tetragonal GdMnFeGe2 (I-4m2, no. 119)
functional: r2SCAN
energy above hull: 9 meV/atom
cohesive energy: 4.44 eV/atom
states at Fermi level: 0.20 per eV per atom
unenhanced Sommerfeld coefficient: 2.35 mJ/(mol K²)
density: 7.86 g/cm³

tetragonal ZrRhIn2 (I4/mmm, no. 139)
functional: r2SCAN
energy above hull: 52 meV/atom
cohesive energy: 4.53 eV/atom
states at Fermi level: 0.65 per eV per atom
unenhanced Sommerfeld coefficient: 6.12 mJ/(mol K²)
density: 8.96 g/cm³

tetragonal La2NiAu3Ga4 (P-4m2, no. 115)
functional: r2SCAN
energy above hull: 39 meV/atom
cohesive energy: 4.11 eV/atom
states at Fermi level: 0.55 per eV per atom
unenhanced Sommerfeld coefficient: 12.9 mJ/(mol K²)
density: 9.98 g/cm³
formation energy with spin-orbit coupling: -0.717 eV/atom

Y2Pd5Ge3 (Cmc21)
functional: r2SCAN
energy above hull: 53 meV/atom
cohesive energy: 4.84 eV/atom
states at Fermi level: 0.38 per eV per atom
unenhanced Sommerfeld coefficient: 9.0 mJ/(mol K²)
density: 8.77 g/cm³

tetragonal Zr5FeZn4 (P4/mmm, no. 123)
functional: r2SCAN
energy above hull: 20 meV/atom
cohesive energy: 4.17 eV/atom
states at Fermi level: 0.42 per eV per atom
unenhanced Sommerfeld coefficient: 9.9 mJ/(mol K²)
density: 7.13 g/cm³

rhombohedral ScMgPd4Sn2 (R-3m, no. 166)
functional: r2SCAN
energy above hull: 11 meV/atom
cohesive energy: 4.35 eV/atom
states at Fermi level: 0.42 per eV per atom
unenhanced Sommerfeld coefficient: 7.92 mJ/(mol K²)
density: 8.87 g/cm³
formation energy with spin-orbit coupling: -0.760 eV/atom

orthorhombic Zr2Ag2Al (Cmmm, no. 65)
functional: r2SCAN
energy above hull: 92 meV/atom
cohesive energy: 4.32 eV/atom
states at Fermi level: 0.53 per eV per atom
unenhanced Sommerfeld coefficient: 6.25 mJ/(mol K²)
density: 7.22 g/cm³

tetragonal HfNiBC (P4/nmm, no. 129)
functional: r2SCAN
energy above hull: 32 meV/atom
cohesive energy: 6.89 eV/atom
states at Fermi level: 0.49 per eV per atom
unenhanced Sommerfeld coefficient: 4.64 mJ/(mol K²)
density: 10.37 g/cm³
formation energy with spin-orbit coupling: -0.681 eV/atom

monoclinic Ag5AtF4 (C2/m, no. 12)
functional: r2SCAN
energy above hull: 18 meV/atom
states at Fermi level: 0.017 per eV per atom
unenhanced Sommerfeld coefficient: 0.4 mJ/(mol K²)
density: 8.06 g/cm³
formation energy with spin-orbit coupling: -0.940 eV/atom

MoMnB3 (Cmcm)
functional: r2SCAN
energy above hull: 63 meV/atom
cohesive energy: 5.88 eV/atom
states at Fermi level: 0.32 per eV per atom
unenhanced Sommerfeld coefficient: 3.70 mJ/(mol K²)
density: 7.09 g/cm³

CaPt2ZnSi (P4/nmm)
functional: r2SCAN
energy above hull: 0.0 meV/atom
cohesive energy: 4.87 eV/atom
states at Fermi level: 0.41 per eV per atom
unenhanced Sommerfeld coefficient: 4.85 mJ/(mol K²)
density: 9.76 g/cm³
formation energy with spin-orbit coupling: -0.924 eV/atom

Ba2Pd6PtSb (C2/m)
functional: r2SCAN
energy above hull: 51 meV/atom
cohesive energy: 4.26 eV/atom
states at Fermi level: 0.40 per eV per atom
unenhanced Sommerfeld coefficient: 9.4 mJ/(mol K²)
density: 8.95 g/cm³
formation energy with spin-orbit coupling: -0.557 eV/atom